{"compound": "C6H6O8N4", "space_group": "P2_1/c", "method": "the RPA on formation and cohesion (on r²SCAN's orbitals)", "formation energy by the RPA [eV per atom]": -0.26, "cohesive energy by the RPA [eV per atom]": 4.23}